[r²SCAN with HSE06's shift] Sn0.66Zn0.29Si0.05O1.71 glass (remark: a learned potential made the glass): calculated Tauc gap = 2.307 eV, n at 633 nm = 2.037